Crystal	Space group	Method	Result
ruthenium monosulfide	P4/nmm	r²SCAN+D3(BJ)	conventional cell volume (4 atoms) 71.30 Å³
TaNb6Mo2	C2/m	PET-OMat-S (machine-learned potential)	unit cell volume 317.9 Å³; number of formula units Z 2; volume per atom 17.66 Å³